Calculated properties

## LuBiO₄ (C2/c, no. 15)
r2SCAN results
strongest infrared line: 371 cm-1
strongest infrared line's intensity: 730 km/mol
total infrared intensity: 4344 km/mol
highest polar longitudinal frequency: 639 cm-1

## YP₃O₉ (P2₁/m, no. 11)
r2SCAN results
strongest infrared line: 1031 cm-1
strongest infrared line's intensity: 1395 km/mol
total infrared intensity: 10464 km/mol
highest polar longitudinal frequency: 1342 cm-1

## Sr₂ZnAsP (Cmc2₁, no. 36)
r2SCAN+rVV10 and r2SCAN results
strongest infrared line: 234 cm-1
strongest infrared line's intensity: 361 km/mol
total infrared intensity: 1846 km/mol
highest polar longitudinal frequency: 278 cm-1

## C8H22Al2F2N2O8P2 (P-1)
r2SCAN+rVV10 and r2SCAN results
strongest infrared line: 2984 cm-1
strongest infrared line's intensity: 3720 km/mol
total infrared intensity: 15744 km/mol
highest polar longitudinal frequency: 3147 cm-1

## ZnIn₂Se₃S (P1, no. 1)
r2SCAN+rVV10 and r2SCAN results
strongest infrared line: 306 cm-1
strongest infrared line's intensity: 266 km/mol
total infrared intensity: 1483 km/mol
highest polar longitudinal frequency: 327 cm-1

## Sm3AgSiS7 (P63)
r2SCAN results
strongest infrared line: 494 cm-1
strongest infrared line's intensity: 1003 km/mol
total infrared intensity: 5277 km/mol
highest polar longitudinal frequency: 569 cm-1

## Cs₂Hg₃Sn₂S₈ (P1̄, no. 2)
r2SCAN+rVV10 and r2SCAN results
strongest infrared line: 328 cm-1
strongest infrared line's intensity: 502 km/mol
total infrared intensity: 3344 km/mol
highest polar longitudinal frequency: 371 cm-1

## TlTmS2 (R-3m)
r2SCAN+rVV10 and r2SCAN results
strongest infrared line: 181 cm-1
strongest infrared line's intensity: 1220 km/mol
total infrared intensity: 1901 km/mol
highest polar longitudinal frequency: 296 cm-1

## Ba₃In₂O₆ (I4/mmm, no. 139)
r2SCAN results
strongest infrared line: 239 cm-1
strongest infrared line's intensity: 1964 km/mol
total infrared intensity: 7281 km/mol
highest polar longitudinal frequency: 619 cm-1

## Ba₂FeO₃F (P4/nmm, no. 129)
r2SCAN+U and HSE06 results
strongest infrared line: 286 cm-1
strongest infrared line's intensity: 2217 km/mol
total infrared intensity: 4715 km/mol
highest polar longitudinal frequency: 615 cm-1

## LaSiO₃F (P6̄2c, no. 190)
r2SCAN results
strongest infrared line: 1032 cm-1
strongest infrared line's intensity: 1082 km/mol
total infrared intensity: 4135 km/mol
highest polar longitudinal frequency: 1142 cm-1

## Li₁₀PbSi₂O₁₀ (C2/m, no. 12)
r2SCAN results
strongest infrared line: 927 cm-1
strongest infrared line's intensity: 1064 km/mol
total infrared intensity: 12985 km/mol
highest polar longitudinal frequency: 1016 cm-1